{"formula": "orthorhombic YAuSe₂", "sg": "Pmn2₁, orthorhombic", "xc": "r²SCAN+rVV10", "electrons per atom (filled shells, Y 4d)": 1.7, "electrons per atom (filled shells, Au 5d)": 9.6, "band centre from the valence band top (filled shells, Au 5d) [eV]": -3.15, "electrons per atom (filled shells, Se 4p)": 4.7, "band centre from the valence band top (filled shells, Se 4p) [eV]": -2.66}
{"formula": "tetragonal In₂SnTe(211) surface", "sg": "I4̄2d, tetragonal", "xc": "r²SCAN+rVV10", "surface energy [J/m²]": 0.51}
{"formula": "CsTlZn2Cl6", "sg": "C2/c", "xc": "r²SCAN+rVV10", "electrons per atom (filled shells, Cs 5p)": 6.0, "band centre from the valence band top (filled shells, Cs 5p) [eV]": -6.73, "electrons per atom (filled shells, Tl 6s)": 2.0, "band centre from the valence band top (filled shells, Tl 6s) [eV]": -2.79, "electrons per atom (filled shells, Tl 6p)": 0.7, "electrons per atom (filled shells, Zn 3d)": 10}
{"formula": "cubic AlSb(110)/rock-salt NiO(100) interface", "xc": "r²SCAN+rVV10", "work of separation [J/m²]": 0.45, "shortest distance across [Å]": 3.00, "interface dipole [eV]": -0.21}
{"formula": "Ca6PdZn5", "sg": "Cmmm", "xc": "r²SCAN", "states at the Fermi level per eV per atom of its element (Ca 3d)": 0.65, "states at the Fermi level per eV per atom of its element (Pd 4d)": 0.14, "states at the Fermi level per eV per atom of its element (Zn 3d)": 0.006}
{"formula": "Mg3RhIn4", "sg": "I4/mmm", "xc": "r²SCAN", "reflectance (450 nm) [%]": 65, "reflectance (550 nm) [%]": 68, "reflectance (633 nm) [%]": 68, "reflectance (650 nm) [%]": 68}
{"formula": "tetragonal MgCdSn₂As₄", "sg": "I4̄, tetragonal", "case": "self-trapped hole polaron", "xc": "r²SCAN+rVV10", "remark": "no self-trapped carrier was found", "trapping energy [eV]": 0.00}
{"formula": "chalcopyrite MgSiAs₂", "case": "n-type carriers", "xc": "HSE06 + SOC", "Seebeck coefficient at 300 K (doping 1e+18 per cm³) [μV/K]": -356, "Seebeck coefficient at 300 K (doping 1e+19 per cm³) [μV/K]": -171, "Seebeck coefficient at 300 K (doping 1e+20 per cm³) [μV/K]": -56}
{"formula": "cubic ZrIrBi", "sg": "F4̄3m, cubic", "xc": "r²SCAN", "energy of formation [eV per atom]": -0.79}
{"formula": "rhombohedral PaHBr₂", "sg": "R3m, rhombohedral", "xc": "r²SCAN+rVV10", "field gradient Vzz (H) [×10²¹ V/m²]": -0.47, "field gradient's asymmetry (H)": 0.00, "quadrupole coupling size (H) [MHz]": 0.033, "highest NQR line (H) [MHz]": 0.025}
{"formula": "tetragonal FePd₂Pt", "sg": "P4/mmm, tetragonal", "xc": "r²SCAN", "width of hyperbolic range [eV]": 0.00, "mean interband ε2 from 800 to 2500 nm": 43}
{"formula": "tetragonal Mn₂FeF₆", "sg": "P4₂/mnm, tetragonal", "xc": "HSE06", "sizes of the largest moments within atomic spheres (Mn) [μB]": 4.25, "sizes of the largest moments within atomic spheres (Fe) [μB]": 3.48}
{"formula": "orthorhombic Mg₂CdZn₂O₅", "sg": "Imm2, orthorhombic", "xc": "PBEsol", "lowest optical phonon at the zone centre (negative if imaginary) [cm⁻¹]": 63.19}
{"formula": "monoclinic Ba₂YAg₅Se₆", "sg": "C2/m, monoclinic", "xc": "r²SCAN+rVV10 shifted to the HSE06 gap", "refractive index at 589 nm (at 25° from a)": 2.94, "refractive index at 589 nm (along b)": 2.96, "refractive index at 589 nm (at 29° from c)": 3.01}
{"formula": "VGeSb", "sg": "P4/nmm", "xc": "PBEsol", "bulk modulus [GPa]": 130}
{"formula": "orthorhombic MgHg₃Te₄", "sg": "Pmn2₁, orthorhombic", "xc": "HSE06", "calculated least direct gap [eV]": 0.83, "calculated band gap with spin-orbit coupling [eV]": 0.54, "calculated least direct gap with spin-orbit coupling [eV]": 0.54}
{"formula": "Ag2CuSn", "sg": "P4/mmm", "xc": "r²SCAN", "shear modulus [GPa]": 26.3, "Young's modulus [GPa]": 72.4, "Poisson ratio": 0.38, "density [g/cm³]": 9.54, "hydrostatic bulk modulus [GPa]": 97.8, "universal anisotropy index": 0.78}
{"formula": "orthorhombic Au₂ZnGeS₄", "sg": "Pmn2₁, orthorhombic", "xc": "HSE06", "energy of formation [eV per atom]": -0.31}
{"formula": "hexagonal VRh₃(0001) surface", "sg": "P6₃/mmc, hexagonal", "case": "slab thickness = 8.5 Å", "xc": "LDA", "density of states within about 0.2 eV of the Fermi level [states/eV per atom]": 1.203}
{"formula": "monoclinic Ba₂NbN₃", "sg": "C2/c, monoclinic", "xc": "r²SCAN", "hole mass (at 30° from a) [m_e]": 2.0, "hole mass (at 30° from the normal to the ab plane) [m_e]": 3.3, "hole mass (along b) [m_e]": 6.1}
{"formula": "trigonal LiSrPd₂As₂", "sg": "P3̄m1, trigonal", "xc": "r²SCAN", "calculated band gap [eV]": 0.00}
{"formula": "γ′-Cu₃Al(021)/tetragonal BaZrN₂(001)", "xc": "r²SCAN+rVV10 with HSE06 band edges", "remark": "this method failed a lab check: a barrier's change between two metals on one substrate", "electron barrier [eV]": 0.274, "hole barrier [eV]": 1.71}
{"formula": "triclinic Sc₂Cl₂I₃Br", "sg": "P1, triclinic", "xc": "PET-MAD-S 1.6+D3(BJ) (machine-learned potential)", "energy of formation [eV per atom]": -2.05}
{"formula": "monoclinic Cu₂Ga₂Te₃Se", "sg": "C2, monoclinic", "case": "n-type carriers", "xc": "HSE06 + SOC", "Seebeck coefficient at 300 K (doping 1e+18 per cm³) [μV/K]": -228, "Seebeck coefficient at 300 K (doping 1e+19 per cm³) [μV/K]": -114, "Seebeck coefficient at 300 K (doping 1e+20 per cm³) [μV/K]": -66}
{"formula": "rhombohedral Na₆AmO₆", "sg": "R3̄, rhombohedral", "xc": "r²SCAN", "electrons per atom (filled shells, Am 6d)": 1.7, "band centre from the valence band top (filled shells, Am 6d) [eV]": -3.14, "electrons per atom (filled shells, Am 5f)": 5.8, "band centre from the valence band top (filled shells, Am 5f) [eV]": -1.69, "electrons per atom (filled shells, O 2p)": 4.9, "band centre from the valence band top (filled shells, O 2p) [eV]": -2.03}
{"formula": "C16H22F4I2N2", "sg": "P-1", "xc": "r²SCAN+rVV10", "quadrupole coupling size (I) [MHz]": 2171, "highest NQR line (I) [MHz]": 650}
{"formula": "monoclinic Gd₃Y₁₃O₂₄(110) surface", "sg": "C2, monoclinic", "case": "O-terminated, with YO beneath, from the bulk band edges", "xc": "r²SCAN", "surface ionization energy [eV]": 5.13}
{"formula": "cubic NaCl(110)/orthorhombic CaBr₂(010) interface", "xc": "r²SCAN+rVV10", "work of separation [J/m²]": 0.282, "shortest distance across [Å]": 2.76, "interface dipole [eV]": -1.91}
{"formula": "fcc Ar", "sg": "Fm3̄m, cubic", "xc": "MS-PBEl", "remark": "doubtful", "hole mass (harmonic mean over directions) [m_e]": 3.905}
{"formula": "orthorhombic PdPt₂AgO₆", "sg": "Cmmm, orthorhombic", "xc": "OFR2", "remark": "doubtful: it includes the strain energy of another functional's geometry", "energy of mixing from Pt3AgO6 and Pd3AgO6 in the Cmmm structure [meV/atom]": -20.83}
{"formula": "rhombohedral Li₂MgGeCl₆", "sg": "R3, rhombohedral", "xc": "r²SCAN", "energy of formation [eV per atom]": -1.70}
{"formula": "orthorhombic Ge₂SeS", "sg": "Pmc2₁, orthorhombic", "xc": "AMSET (on r²SCAN's bands)", "mobility of electrons in the cell [cm²/(V s)]": 100.1, "mobility of holes in the cell [cm²/(V s)]": 24.8}